Simulation summary

At the DFT-LDA level, Ba2In (I4/mcm) shows a cell volume (Z = 4) of 522.1 Å³.

At the DFT (PBEsol) level, C2SiTa (P3m1) shows a unit cell volume of 97.19 Å³ and a number of atoms in the cell of 8.

At the PBE0 level, Bi2Mg5NiO9 (Aem2) shows a conventional cell volume of 786.8 Å³ and a number of formula units Z of 4.

At the r2SCAN meta-GGA level, Co4CuNi3 (P-6m2) shows a unit cell volume (Z = 1) of 86.00 Å³ and a volume per atom of 10.75 Å³.

According to r2SCAN meta-GGA, AlTi (I4_1/amd) has a conventional cell volume of 129.7 Å³ and a number of atoms in the cell of 8.

At the r2SCAN meta-GGA level, GePt2 (I4/mmm) shows a cell volume of 99.66 Å³ and a number of atoms in the cell of 6.

According to r2SCAN meta-GGA, TeZr2 (P6_3/mmc) has a unit cell volume (Z = 2) of 147.4 Å³.

At the MACE-MPA-0 (machine-learned potential) level, LiNaO6Ta2 (R32) shows a unit cell volume (hexagonal axes) of 348.9 Å³ and a number of formula units Z of 3.

According to HSE06 hybrid DFT, Mn3Pb (P6_3/mmc) (remark: doubtful) has a cell volume V (8 atoms) of 157.9 Å³.

At the DFT (PBEsol) level, Ga4SbAs3 (Cm) shows a cell volume of 385.2 Å³ and a number of atoms in the cell of 16.

At the r2SCAN meta-GGA level, β-NNb2 shows a volume of the conventional unit cell (9 atoms) of 121.2 Å³.

At the rigid-ion Morse (force field) level, α-quartz SiO2 (P3121) shows a cell volume V (Z = 3) of 114.1 Å³.